First-principles data

[PBEsol] calcium ferrite-type Al2CaO4: unit cell volume (Z = 4) = 263.9 Å³